Calculations on cobalt(II) metaphosphate (CoP₂O₆) in C2/c with r2SCAN+U yield a K0 of 70 GPa. With DFT (r2SCAN), we obtain for BaGaC₃ in P6/mmm a K0 of 101 GPa. With DFT (r2SCAN), we obtain for MgNi₂Sn₂ in Pmmn a K0 of 102 GPa. Calculations on V2N in Pbcn with DFT (r2SCAN) yield a K0 of 284 GPa. Calculations on BaMgO2 in P3121 with DFT (r2SCAN) yield a K0 of 86 GPa. Calculations on gallium(III) nitride (GaN) with MS2 yield a K0 of 192 GPa. In experiments on it, the bulk modulus is 193 GPa (hexagonal, Voigt average of measured single-crystal stiffnesses). Calculations on MgPd₅Cu₂ in I4/mmm with DFT (r2SCAN) yield a K0 of 156 GPa. Calculations on Hf₃NbC₂N₂ in R3m with PET-OMat-S (machine-learned potential) yield a K0 of 247 GPa.